Simulation summary

crystal & symmetry & functional & result \\
\hline
samarium zinc antimonide SmZnSb$_2$ & #129 & GGA-PBEsol & energy to lift an f electron into the empty bands, in the Hubbard-I limit 6.2 eV \\
Tl2PdBr5Cl & I4 & HSE06 hybrid DFT & calculated least direct gap 1.29 eV \\